Task: estimate the DFT (r2SCAN) result for Na2Al2Si3O10·3H2O (space group Cc).
Answer: unit cell volume (Z = 4) 1153 Å³

Task: estimate the DFT (r2SCAN) result for InLa15O72Si24 (space group P1).
Answer: unit cell volume 1605 Å³ and number of atoms in the cell 112

Q: What does PET-MAD-S 1.6 (machine-learned potential) give for Nb2V2N5 (space group Cm)?
A: The unit cell volume (18 atoms) is 185.7 Å³ and the volume per atom is 10.32 Å³.

Task: estimate the DFT (r2SCAN) result for NiSc2 (space group P-62m).
Answer: unit cell volume 169.0 Å³ and number of formula units Z 3

Task: estimate the DFT (r2SCAN) result for MgNi2Rh3Y3 (space group I4mm).
Answer: unit cell volume 325.3 Å³ and number of formula units Z 2

Task: estimate the DFT (r2SCAN) result for AgNi5Sc6 (space group Cmmm).
Answer: unit cell volume 391.4 Å³ and number of atoms in the cell 24

Task: estimate the BEEF-vdW result for Cu8Li15Si6 (space group P-3).
Answer: unit cell volume 406.6 Å³ and number of atoms in the cell 29

Task: estimate the DFT (r2SCAN) result for α-Ti (space group P6_3/mmc).
Answer: unit cell volume 34.60 Å³ and number of atoms in the cell 2

Q: What does HISS give for ordered GaAs0.4Sb0.6 (space group R3m)?
A: The unit cell volume (hexagonal axes, 30 atoms) is 778.4 Å³.

Task: estimate the LAK result for PdTiZn2 (space group F-43m).
Answer: unit cell volume 243.6 Å³, number of formula units Z 4 and volume per atom 15.23 Å³

Task: estimate the PET-OMat-S (machine-learned potential) result for L12 TiCo3 (space group Pm-3m).
Answer: unit cell volume (Z = 1) 45.64 Å³

Task: estimate the PET-OMAD-S (machine-learned potential) result for Pb2S3SeZn2 (space group R-3m).
Answer: unit cell volume (hexagonal axes) 500.6 Å³, number of formula units Z 3 and volume per atom 20.86 Å³

Task: estimate the PET-OMat-S (machine-learned potential) result for Ruddlesden-Popper O4Sr2Ti.
Answer: unit cell volume (14 atoms) 195.3 Å³ and volume per atom 13.95 Å³

Task: estimate the DFT (r2SCAN) result for Ag6Ba2In (space group P-3m1).
Answer: unit cell volume (9 atoms) 224.6 Å³ and volume per atom 24.96 Å³

Task: estimate the DFT (r2SCAN) result for Al2As3Ga6P4Sb (space group Cm).
Answer: unit cell volume 710.4 Å³ and number of formula units Z 2

Task: estimate the DFT (r2SCAN) result for NiS4TiV (space group Cm).
Answer: unit cell volume 228.6 Å³ and number of formula units Z 2

Task: estimate the r2SCAN+rVV10 result for Na3AlTe3 (space group P21/c).
Answer: unit cell volume 855.4 Å³ and number of formula units Z 4

Task: estimate the HSEsol result for La4O4S2Se2TeZn3 (space group I-4m2).
Answer: unit cell volume 657.3 Å³ and number of formula units Z 2

Task: estimate the PET-MAD-S 1.6 (machine-learned potential) result for SnGeSi6 (space group P3m1).
Answer: unit cell volume (8 atoms) 177.0 Å³

Task: estimate the DFT (PBE) result for N2TiZr (space group P4/mmm).
Answer: unit cell volume 43.98 Å³ and number of formula units Z 1

Task: estimate the DFT (r2SCAN) result for murchisite (Cr5S6) (space group P-31c).
Answer: unit cell volume (Z = 2) 365.6 Å³ and volume per atom 16.62 Å³

Task: estimate the PET-MAD-S 1.6 (machine-learned potential) result for Mg2PdH4 (space group I4/mmm).
Answer: unit cell volume (Z = 2) 126.6 Å³

Q: What does DFT (r2SCAN) give for BiGeInO5 (space group C2/c)?
A: The unit cell volume (Z = 4) is 432.6 Å³ and the volume per atom is 13.52 Å³.

Q: What does DFT (r2SCAN) give for CoAlGe (space group Pnma)?
A: The unit cell volume is 170.2 Å³ and the number of formula units Z is 4.

Task: estimate the r2SCAN+rVV10 result for ZrMoTiTe6 (space group R3).
Answer: unit cell volume (hexagonal axes) 765.1 Å³ and number of formula units Z 3

Task: estimate the r2SCAN+U result for FeIrNaO6Sr (space group P2_1).
Answer: unit cell volume (Z = 2) 233.4 Å³ and volume per atom 11.67 Å³

Q: What does SevenNet-l3i5 (machine-learned potential) give for CdS2Sn (space group P6_3mc)?
A: The unit cell volume is 218.2 Å³ and the number of formula units Z is 2.

Task: estimate the DFT (r2SCAN) result for OTi3 (space group I4/mmm).
Answer: unit cell volume 108.1 Å³ and number of atoms in the cell 8

Q: What does optB88-vdW give for alpha-Cl3Ti?
A: The unit cell volume (hexagonal axes) is 542.2 Å³, the number of atoms in the cell is 24 and the volume per atom is 22.59 Å³.

Task: estimate the HSE12s result for In4NbRh6Ti (space group I4/mmm).
Answer: unit cell volume 386.1 Å³, number of atoms in the cell 24 and volume per atom 16.09 Å³

Task: estimate the r2SCAN+rVV10 result for BiHTe (space group P-1).
Answer: unit cell volume 175.8 Å³, number of atoms in the cell 6 and volume per atom 29.29 Å³

Q: What does MACE-MPA-0 (machine-learned potential) give for MgGa3 (space group Pm-3m)?
A: The unit cell volume is 74.77 Å³, the number of atoms in the cell is 4 and the volume per atom is 18.69 Å³.